First-principles data

1. Ba2CuGe2Si (Fmmm): r²SCAN Drude plasma energy ħΩ_p 1.10 eV, RMS Fermi velocity 2.84 ×10⁵ m/s, interconnect figure of merit ρλ 121 ×10⁻¹⁶ Ω m², lowest free-carrier plasma energy 0.98 eV, largest principal plasma frequency 1.26 eV, product of resistivity and electron mean free path along the most favourable axis 100 ×10⁻¹⁶ Ω m²
2. Si0.28125Ge0.71875/Si0.75Ge0.25 on Si0.25Ge0.75(001): HSE06 + spin-orbit coupling CBO (second layer relative to the first layer) -0.467 eV, VBO (first layer relative to the second layer) 0.253 eV, calculated bandgap of the first layer 0.917 eV, calculated bandgap of the second layer 0.704 eV